[r2SCAN] InHgNa (P-6m2, No. 187): L* value = 92, a* (CIELAB colour) = -6, color parameter b* = 16, CIELAB chroma C* = 17
[r2SCAN] InSr4P (P4/mmm, No. 123): L* value = 62, a* (CIELAB colour) = 0.00, color parameter b* = -4, CIELAB chroma C* = 4
[r2SCAN] CaSc2S3 (P-3m1): L* value = 73, a* (CIELAB colour) = 10, color parameter b* = 55, CIELAB chroma C* = 56
[r2SCAN] IrCo2MgC (P4/mmm, No. 123): L* value = 79, a* (CIELAB colour) = -1, color parameter b* = 10, CIELAB chroma C* = 10
[r2SCAN] Mg5NiPd2In2 (P4/mbm): L* value = 90, a* (CIELAB colour) = -2, color parameter b* = 5, CIELAB chroma C* = 5
[r2SCAN] SrPtGe (P213): L* value = 74, a* (CIELAB colour) = 4, color parameter b* = -2, CIELAB chroma C* = 4
[r2SCAN] Sn2Ir2Sc (Pmmn, No. 59): L* value = 74, a* (CIELAB colour) = 1, color parameter b* = 3, CIELAB chroma C* = 3
[r2SCAN] Y2Ru12Si7 (P-6): L* value = 80, a* (CIELAB colour) = -1, color parameter b* = 2, CIELAB chroma C* = 3
[r2SCAN] Mg5Cu2Ga5 (C2/m): L* value = 88, a* (CIELAB colour) = 0.00, color parameter b* = -2, CIELAB chroma C* = 2
[r2SCAN] Pd3La2Ge3 (Pmmn, No. 59): L* value = 69, a* (CIELAB colour) = 3, color parameter b* = 2, CIELAB chroma C* = 3
[r2SCAN] SrAgAu (P-6m2): L* value = 81, a* (CIELAB colour) = -5, color parameter b* = -4, CIELAB chroma C* = 6
[r2SCAN] AgPd4Sr2Ge3 (P-4m2, No. 115): L* value = 81, a* (CIELAB colour) = 0.00, color parameter b* = 18, CIELAB chroma C* = 18
[r2SCAN] ZnAu2La2 (C2/m, No. 12): L* value = 82, a* (CIELAB colour) = 2, color parameter b* = 8, CIELAB chroma C* = 8
[r2SCAN] Mo3Nb4Ta4 (C2/m, No. 12): L* value = 80, a* (CIELAB colour) = 0.00, color parameter b* = 2, CIELAB chroma C* = 2
[r2SCAN] Pt3IrNb12 (Pmmm, No. 47): L* value = 85, a* (CIELAB colour) = -2, color parameter b* = -1, CIELAB chroma C* = 2